| Compound | Space group | Method | Result |
|---|---|---|---|
| Ag2AsCuS4 | I-4, #82 | r2SCAN | cell volume V (Z = 2) 335.5 Å³; volume per atom 20.97 Å³ |
| Al5GaN6 | P3m1, #156 | SevenNet-l3i5 (machine-learned potential) | cell volume V (12 atoms) 129.7 Å³ |
| F6FeFr3 | Fm-3m, #225 | r2SCAN+U | cell volume V (Z = 4) 895.6 Å³ |
| ordered Sn0.4Si0.2Ge0.4 | R3m, #160 | GFN1-xTB (tight binding) | cell volume V (hexagonal axes) 811.1 Å³; number of atoms in the cell 30 |
| CdN8W2Zn5 | P1, #1 | PBEsol | cell volume V 201.1 Å³; number of formula units Z 1; volume per atom 12.57 Å³ |
| CuAu-I ordered As2GaIn | - | PBE | cell volume V 106.5 Å³; number of formula units Z 1 |
| In2Nb3Rh4V | Amm2, #38 | PET-MAD-S 1.6 (machine-learned potential) | cell volume V 327.5 Å³; number of atoms in the cell 20; volume per atom 16.38 Å³ |
| CrInO2 | R-3m, #166 | HSE06 | cell volume V (hexagonal axes) 151.0 Å³; number of formula units Z 3 |